Compound	Symmetry	System	Method	Result
AlGaPbSe4	#125	-	MACE-MPA-0 (machine-learned potential)	lowest optical-branch frequency at the BZ center (negative for an imaginary mode) 16.65 cm^-1
RhCuCo4Ti2	#123	2/2 superlattice	GGA-PBEsol	mass density 8.880 g/cm³; nearest-neighbor distance averaged over all atoms 2.510 Å; unit cell dimension a 3.640 Å; length of lattice vector c 14.05 Å; mean separation ⟨d⟩ between copper and its 12 closest neighbors 2.520 Å; mean separation ⟨d⟩ between rhodium and its 12 closest neighbors 2.569 Å